orthorhombic InGaSn₄ [Immm], 119Sn nuclear gamma resonance (NGR) spectrum / r2SCAN meta-GGA / Sn isomer shift relative to CaSnO₃ or SnO₂ 2.59 mm/s / quadrupole splitting ΔE_Q of Sn 0.28 mm/s / V_zz at the Sn nucleus -3.40 ×10²¹ V/m² / tin electric field gradient (EFG) asymmetry parameter 0.20
rhombohedral Bi₂SnTe₄ [R3̄m], 119Sn nuclear gamma resonance (NGR) spectrum / r2SCAN+rVV10 / Sn isomer shift relative to CaSnO₃ or SnO₂ 3.52 mm/s / quadrupole splitting ΔE_Q of Sn -0.04 mm/s / V_zz at the Sn nucleus 0.48 ×10²¹ V/m² / tin electric field gradient (EFG) asymmetry parameter 0.00
cubic V₆CrSn [Pm3̄], 119Sn nuclear gamma resonance (NGR) spectrum / r2SCAN meta-GGA / Sn isomer shift relative to CaSnO₃ or SnO₂ 1.51 mm/s / quadrupole splitting ΔE_Q of Sn 0.00 mm/s
hexagonal Ti₆RhSn₂ [P6̄2m], 119Sn nuclear gamma resonance (NGR) spectrum / r2SCAN meta-GGA / Sn isomer shift relative to CaSnO₃ or SnO₂ 1.72 mm/s / quadrupole splitting ΔE_Q of Sn -1.55 mm/s / V_zz at the Sn nucleus 18.7 ×10²¹ V/m² / tin electric field gradient (EFG) asymmetry parameter 0.00
trigonal BaLaAu₂Sn₂ [P3̄m1], 119Sn nuclear gamma resonance (NGR) spectrum / r2SCAN meta-GGA / Sn isomer shift relative to CaSnO₃ or SnO₂ 1.88 mm/s / quadrupole splitting ΔE_Q of Sn -0.06 mm/s
ScPt9Sn2 [P4/mmm], 119Sn Mössbauer spectrum / r2SCAN meta-GGA / Sn isomer shift relative to CaSnO₃ or SnO₂ 1.44 mm/s / quadrupole splitting ΔE_Q of Sn -0.09 mm/s / V_zz at the Sn nucleus 1.06 ×10²¹ V/m² / tin electric field gradient (EFG) asymmetry parameter 0.00
monoclinic SnGeSe₂ [P2₁/m], 119Sn nuclear gamma resonance (NGR) spectrum / r2SCAN+rVV10 / Sn isomer shift relative to CaSnO₃ or SnO₂ 3.59 mm/s / quadrupole splitting ΔE_Q of Sn 0.18 mm/s / V_zz at the Sn nucleus -2.10 ×10²¹ V/m²
trigonal La₂Au₄SnBi [P3̄m1], 119Sn nuclear gamma resonance (NGR) spectrum / r2SCAN meta-GGA / Sn isomer shift relative to CaSnO₃ or SnO₂ 1.93 mm/s / quadrupole splitting ΔE_Q of Sn 0.84 mm/s / V_zz at the Sn nucleus -10.2 ×10²¹ V/m² / tin electric field gradient (EFG) asymmetry parameter 0.00
BaAu10Sn [Pmmm], 119Sn Mössbauer spectrum / r2SCAN meta-GGA / Sn isomer shift relative to CaSnO₃ or SnO₂ 3.23 mm/s / quadrupole splitting ΔE_Q of Sn -0.91 mm/s / V_zz at the Sn nucleus 9.96 ×10²¹ V/m² / tin electric field gradient (EFG) asymmetry parameter 0.81
tetragonal Ir₂TiSn [I4/mmm], 119Sn nuclear gamma resonance (NGR) spectrum / r2SCAN meta-GGA / Sn isomer shift relative to CaSnO₃ or SnO₂ 1.15 mm/s / quadrupole splitting ΔE_Q of Sn -0.32 mm/s / V_zz at the Sn nucleus 3.87 ×10²¹ V/m² / tin electric field gradient (EFG) asymmetry parameter 0.00
rhombohedral SrMgAu₄Sn₂ [R3̄m], 119Sn nuclear gamma resonance (NGR) spectrum / r2SCAN meta-GGA / Sn isomer shift relative to CaSnO₃ or SnO₂ 2.13 mm/s / quadrupole splitting ΔE_Q of Sn -0.25 mm/s / V_zz at the Sn nucleus 2.98 ×10²¹ V/m² / tin electric field gradient (EFG) asymmetry parameter 0.00
rhombohedral Sn₂SeCl₂ [R3̄m], 119Sn nuclear gamma resonance (NGR) spectrum / r2SCAN+rVV10 / Sn isomer shift relative to CaSnO₃ or SnO₂ 4.10 mm/s / quadrupole splitting ΔE_Q of Sn -0.10 mm/s / V_zz at the Sn nucleus 1.19 ×10²¹ V/m² / tin electric field gradient (EFG) asymmetry parameter 0.00